Crystal  Symmetry  Case  Theory  Minimum optical phonon frequency ω_min at the Γ point (imaginary modes negative) [cm⁻¹]
TaNbO2Br4I2  Cm  +0.8% uniaxial strain along [001]  SevenNet-0+D3(BJ) (machine-learned potential)  -108.5